First-principles data

Na3Ca2YbBiSb2 (space group Amm2, No. 38); r2SCAN+rVV10; barycentre of the filled part of the Bi 6p band referenced to the valence band edge E_v: -2.37 eV; occupation n_5s per Sb atom: 1.6; barycentre of the filled part of the Sb 5s band referenced to the valence band edge E_v: -9.44 eV; occupation n_5p per Sb atom: 4.6; barycentre of the filled part of the Sb 5p band referenced to the valence band edge E_v: -2.53 eV
Zr4IrGa (space group I422, No. 97); PBEsol; resistivity ρ at 300 K: 99 micro-ohm cm
LiTaRuSi (space group F-43m, No. 216); r2SCAN; energy above the convex hull: 0.0 meV per atom; cohesive energy of the solid: 5.67 eV atom⁻¹; theoretical density: 9.71 g/cm³; formation energy E_f calculated with spin–orbit coupling (SOC): -0.542 eV atom⁻¹
YZnSn (space group P63/mmc), (10-14) surface, ending in Zn over Sn; r2SCAN; direction-averaged surface stress (tensile positive): 1.2 N/m
WNiPd (space group Pmmn, No. 59), V_Ni^{0} center, Ni-rich limit; r2SCAN; defect formation enthalpy ΔH_f: 2.4 eV
Zr5NiRu4 (space group P4/mmm, No. 123); r2SCAN; Zr 4d contribution to N(E_F) in states per eV per Zr atom: 0.32; Ni 3d contribution to N(E_F) in states per eV per Ni atom: 0.30; Ru 4d contribution to N(E_F) in states per eV per Ru atom: 0.18
Mg2FeIrAs2 (space group P-1, No. 2); r2SCAN; computed fundamental gap including spin–orbit effects: 0.00 eV
Ca4Nb2O9 (space group P21/c, No. 14), Nb_Ca center, crystallographic site 2d, (x, y, z) = (0.5, 0, 0.5); r2SCAN with HSE06 band edges (remark: further charges may be stable); number of unpaired electrons (q = +3): 0.00; number of unpaired electrons (q = +2): 1; number of unpaired electrons (q = +1): 2; number of unpaired electrons (q = 0): 3
Na3CuCl6 (space group R-3m, No. 166); r2SCAN+rVV10; E_form: -1.5 eV atom⁻¹
CsBeCrSe3 (space group Cmcm), at 300 K; r2SCAN+rVV10; median mean free path (MFP) of heat-conducting phonons: 14 nm; median phonon group velocity (heat-carrying modes): 1.9 km/s; thermal-conductivity-weighted median phonon lifetime: 8.3 ps
LaCuGe (space group P63/mmc, No. 194); r2SCAN; Cu quadrupolar coupling constant C_Q (absolute value): 48.0 MHz; highest zero-field quadrupole resonance frequency of the Cu nuclei: 24.0 MHz; principal component of the electric field gradient at the germanium site: -2.78 ×10²¹ V/m²; EFG asymmetry (Ge): 0.00; Ge quadrupolar coupling constant C_Q (absolute value): 13.2 MHz; highest zero-field quadrupole resonance frequency of the Ge nuclei: 2.20 MHz
C4H14MnN8O6 (space group P-1), (111) surface, ending in H (out of CH3N) over O, half a plane of H, half a plane of H, half a plane of H, O, N, CH2N (out of CH3N) and CH; r2SCAN+rVV10; direction-averaged surface stress (tensile positive): 0.2 N/m
LuAgPb (space group P63mc, No. 186); r2SCAN; theoretical density: 11.32 g/cm³; ⟨d_NN⟩: 2.901 Å; cell parameter a: 4.733 Å; lattice constant c: 7.413 Å; mean Ag-site bond distance (CN = 7): 2.933 Å
LiGa2PSe2 (space group I-4m2, No. 119); PBEsol; E_form: -0.7 eV atom⁻¹
Zr5Fe4Ag (space group P4/mmm, No. 123); r2SCAN; occupation n_4d per Zr atom: 3.2; DOS-weighted average of E − E_F over occupied Zr 4d states: -2.06 eV; occupation n_3d per Fe atom: 6.9; DOS-weighted average of E − E_F over occupied Fe 3d states: -1.66 eV; occupation n_4d per Ag atom: 9.7; DOS-weighted average of E − E_F over occupied Ag 4d states: -5.39 eV
AuSn2Bi (space group Cmcm); HSE06; computed E_g: 0.0 eV